{"compound": "orthorhombic Mg5Ag6Cd", "space_group": "Immm", "method": "hybrid DFT (HSE06)", "unit-cell volume (Z = 2) [Å³]": 444.3, "volume per atom [Å³]": 18.51}
{"compound": "monoclinic Fr4Rb3F8", "space_group": "C2/m", "method": "DFT (r2SCAN)", "unit cell volume (Z = 2) [Å³]": 843.6}
{"compound": "Ni6SiS2", "space_group": "I4mm", "method": "DFT-PBEsol", "conventional cell volume (18 atoms) [Å³]": 211.8, "volume per atom [Å³]": 11.77}
{"compound": "NbSnTe4", "space_group": "C2/m", "method": "rev-vdW-DF2", "unit-cell volume (12 atoms) [Å³]": 357.2}
{"compound": "orthorhombic MgCu2Al5", "space_group": "Immm", "method": "DFT (r2SCAN)", "volume of the unit cell [Å³]": 246.6, "number of formula units Z": 2, "volume per atom [Å³]": 15.41}
{"compound": "orthorhombic Ti2HfCN2", "space_group": "Immm", "method": "DFT-PBE", "cell volume V (Z = 2) [Å³]": 127.2}
{"compound": "KCoAlCl6", "space_group": "C2", "method": "r2SCAN+U+rVV10", "unit-cell volume (Z = 2) [Å³]": 453.1, "volume per atom [Å³]": 25.17}
{"compound": "trigonal Eu2Ni3", "space_group": "P-3m1", "method": "SevenNet-l3i5 (machine-learned potential)", "remark": "doubtful: it relaxed to a cell whose proportions differ from the given one's by over 8%", "conventional cell volume [Å³]": 126.6, "number of formula units Z": 1}
{"compound": "K6BiSbS8", "space_group": "Cm", "method": "PET-OMat-S+D3(BJ) (machine-learned potential)", "volume of the unit cell [Å³]": 906.9, "number of atoms in the cell": 32}
{"compound": "orthorhombic Li2SiS3", "space_group": "Cmc2_1", "method": "MACE-MPA-0 (machine-learned potential)", "unit cell volume [Å³]": 475.5, "number of atoms in the cell": 24}
{"compound": "orthorhombic BAl5As6", "space_group": "Pmm2", "method": "GFN1-xTB (tight binding)", "conventional cell volume [Å³]": 240.7, "number of formula units Z": 1}
{"compound": "trigonal Ag2InGaSe4", "space_group": "P-3m1", "method": "hybrid DFT (HSE06)", "unit-cell volume [Å³]": 208.0, "number of formula units Z": 1}
{"compound": "trigonal Zn3Bi2", "space_group": "P-3m1", "method": "DFT (LDA)", "cell volume V [Å³]": 112.0, "number of formula units Z": 1}
{"compound": "monoclinic HfTiSe4", "space_group": "P2_1/m", "method": "DFT-PBEsol", "volume of the unit cell [Å³]": 252.5, "number of atoms in the cell": 12, "volume per atom [Å³]": 21.05}
{"compound": "rhombohedral InGa3AsBi3", "space_group": "R3m", "method": "DFT-PBEsol", "cell volume (hexagonal axes, 24 atoms) [Å³]": 740.5}
{"compound": "trigonal CAS2", "space_group": "P-3", "method": "DFT (r2SCAN)", "conventional cell volume [Å³]": 167.0, "number of atoms in the cell": 13, "volume per atom [Å³]": 12.84}
{"compound": "orthorhombic Ca3InGa", "space_group": "Cmcm", "method": "DFT (r2SCAN)", "conventional cell volume (Z = 4) [Å³]": 593.2, "volume per atom [Å³]": 29.66}
{"compound": "MoS3", "space_group": "Imma", "method": "CHGNet 0.3.0 (machine-learned potential)", "conventional cell volume (Z = 4) [Å³]": 307.2}
{"compound": "orthorhombic TlAlI4", "space_group": "Pmn2_1", "method": "HSEsol", "cell volume (12 atoms) [Å³]": 523.1}
{"compound": "monoclinic Pd16SnSi15", "space_group": "Cm", "method": "DFT (r2SCAN)", "unit-cell volume [Å³]": 964.5, "number of formula units Z": 2}
{"compound": "CrCu3Se4", "space_group": "P-43m", "method": "hybrid DFT (HSE06)", "volume of the conventional unit cell [Å³]": 184.3, "number of formula units Z": 1, "volume per atom [Å³]": 23.04}
{"compound": "orthorhombic HfMo2N3", "space_group": "Immm", "method": "SevenNet-0 (machine-learned potential)", "cell volume V [Å³]": 126.8, "number of formula units Z": 2}
{"compound": "tetragonal BiPtBr", "space_group": "P4/nmm", "method": "r2SCAN+D4", "volume of the conventional unit cell [Å³]": 152.7, "number of atoms in the cell": 6}
{"compound": "orthorhombic LaCo2As3", "space_group": "Pmmn", "method": "r2SCAN+rVV10", "volume of the conventional unit cell (Z = 2) [Å³]": 210.2, "volume per atom [Å³]": 17.52}